{"formula": "sulvanite-type Cu3TaS4", "sg": "P-43m, No. 215", "xc": "r²SCAN", "Ta–S nearest-neighbor distance [angstrom]": 2.31, "Cu–S nearest-neighbor distance [angstrom]": 2.36}
{"formula": "Ag13(AsO4)3I4", "sg": "P21/m, No. 11", "xc": "r²SCAN", "As–O nearest-neighbor distance [angstrom]": 1.68, "Ag–O nearest-neighbor distance [angstrom]": 2.28, "Ag–I nearest-neighbor distance [angstrom]": 2.73}
{"formula": "Ti2Co3Si", "sg": "P63/mmc, No. 194", "xc": "r²SCAN", "Co–Si nearest-neighbor distance [angstrom]": 2.31, "Ti–Co nearest-neighbor distance [angstrom]": 2.64}
{"formula": "La6YMg2", "sg": "Fmmm, No. 69", "xc": "r²SCAN", "La–Mg nearest-neighbor distance [angstrom]": 3.42, "La–Y nearest-neighbor distance [angstrom]": 3.52}
{"formula": "Li2PtBr5", "sg": "Cmcm, No. 63", "xc": "r2SCAN+rVV10", "Pt–Br nearest-neighbor distance [angstrom]": 2.44, "Li–Br nearest-neighbor distance [angstrom]": 2.57}
{"formula": "C14H18Cl2N2O2Pd", "sg": "P21/c, No. 14", "xc": "r2SCAN+rVV10", "N–H nearest-neighbor distance [angstrom]": 1.02, "H–C nearest-neighbor distance [angstrom]": 1.08, "C–O nearest-neighbor distance [angstrom]": 1.36, "nearest-neighbour spacing d(C–C) [angstrom]": 1.38, "N–Pd nearest-neighbor distance [angstrom]": 2.06, "H–Cl nearest-neighbor distance [angstrom]": 2.28}
{"formula": "Li4Zn(NH2)6", "sg": "C2221, No. 20", "xc": "r²SCAN", "N–H nearest-neighbor distance [angstrom]": 1.02, "Zn–N nearest-neighbor distance [angstrom]": 2.04, "Li–N nearest-neighbor distance [angstrom]": 2.05}
{"formula": "NbFePt14", "sg": "P4/mmm, No. 123", "xc": "r²SCAN", "Fe–Pt nearest-neighbor distance [angstrom]": 2.74, "nearest-neighbour spacing d(Pt–Pt) [angstrom]": 2.74, "Nb–Pt nearest-neighbor distance [angstrom]": 2.75}
{"formula": "ScRhPt2", "sg": "P4/mmm, No. 123", "xc": "r²SCAN", "nearest-neighbour spacing d(Pt–Pt) [angstrom]": 2.78, "Sc–Rh nearest-neighbor distance [angstrom]": 2.78}
{"formula": "HfZr3Pb2C2", "sg": "P3m1", "xc": "r²SCAN", "Hf–C nearest-neighbor distance [angstrom]": 2.28, "Zr–C nearest-neighbor distance [angstrom]": 2.31, "Hf–Pb nearest-neighbor distance [angstrom]": 3.15, "Zr–Pb nearest-neighbor distance [angstrom]": 3.17}
{"formula": "Y6RuCl10", "sg": "P-1, No. 2", "xc": "r2SCAN+rVV10", "Y–Ru nearest-neighbor distance [angstrom]": 2.59, "Y–Cl nearest-neighbor distance [angstrom]": 2.65}
{"formula": "rhombohedral BaBiO3", "sg": "R-3, No. 148", "xc": "r²SCAN", "Bi–O nearest-neighbor distance [angstrom]": 2.13, "Ba–O nearest-neighbor distance [angstrom]": 2.73}
{"formula": "NiNb4S8", "sg": "P63/mmc", "xc": "r²SCAN", "Ni–S nearest-neighbor distance [angstrom]": 2.42, "Nb–S nearest-neighbor distance [angstrom]": 2.45}
{"formula": "Ca4BiAsN", "sg": "Cmcm, No. 63", "xc": "r2SCAN+rVV10", "Ca–N nearest-neighbor distance [angstrom]": 2.36, "Ca–As nearest-neighbor distance [angstrom]": 3.11, "Ca–Bi nearest-neighbor distance [angstrom]": 3.13}
{"formula": "HfTaV4", "sg": "F-43m, No. 216", "xc": "r²SCAN", "nearest-neighbour spacing d(V–V) [angstrom]": 2.55, "Ta–V nearest-neighbor distance [angstrom]": 2.98, "Hf–V nearest-neighbor distance [angstrom]": 2.99}
{"formula": "CaPdZn2Ge", "sg": "Imm2", "xc": "r²SCAN", "Zn–Ge nearest-neighbor distance [angstrom]": 2.47, "Pd–Ge nearest-neighbor distance [angstrom]": 2.50, "Ca–Ge nearest-neighbor distance [angstrom]": 3.21}
{"formula": "La2MgAl", "sg": "Fm-3m, No. 225", "xc": "r²SCAN", "La–Al nearest-neighbor distance [angstrom]": 3.36, "La–Mg nearest-neighbor distance [angstrom]": 3.36}
{"formula": "Hf5GaSn3", "sg": "P63/mcm", "xc": "r²SCAN", "Hf–Ga nearest-neighbor distance [angstrom]": 2.71, "nearest-neighbour spacing d(Hf–Hf) [angstrom]": 2.90, "Hf–Sn nearest-neighbor distance [angstrom]": 2.96}
{"formula": "Cu14AuAl", "sg": "Amm2, No. 38", "xc": "r²SCAN", "nearest-neighbour spacing d(Cu–Cu) [angstrom]": 2.50, "Au–Al nearest-neighbor distance [angstrom]": 2.57}
{"formula": "Sc(IO3)3", "sg": "R-3, No. 148", "xc": "r2SCAN+rVV10", "I–O nearest-neighbor distance [angstrom]": 1.81, "Sc–O nearest-neighbor distance [angstrom]": 2.09}
{"formula": "TiPt", "sg": "Cmcm, No. 63", "xc": "r²SCAN", "Ti–Pt nearest-neighbor distance [angstrom]": 2.60}
{"formula": "C15H11FN2O3S", "sg": "P-1", "xc": "r2SCAN+rVV10", "H–N nearest-neighbor distance [angstrom]": 1.01, "C–H nearest-neighbor distance [angstrom]": 1.08, "C–N nearest-neighbor distance [angstrom]": 1.33, "C–F nearest-neighbor distance [angstrom]": 1.34, "nearest-neighbour spacing d(C–C) [angstrom]": 1.36, "C–O nearest-neighbor distance [angstrom]": 1.41}
{"formula": "verbeekite (PdSe2)", "xc": "r²SCAN", "nearest-neighbour spacing d(Se–Se) [angstrom]": 2.46, "Pd–Se nearest-neighbor distance [angstrom]": 2.48}
{"formula": "C8H15NO6", "sg": "P21", "xc": "r2SCAN+rVV10", "H–O nearest-neighbor distance [angstrom]": 0.98, "H–N nearest-neighbor distance [angstrom]": 1.02, "C–H nearest-neighbor distance [angstrom]": 1.09, "C–O nearest-neighbor distance [angstrom]": 1.24}